Simulation summary

| Formula | Symmetry | Functional | Cell volume (Z = 4) [Å³] | Volume per atom [Å³] |
|---|---|---|---|---|
| cubic ScPt2Pb | Fm-3m, cubic | r²SCAN | 299.7 | 18.73 |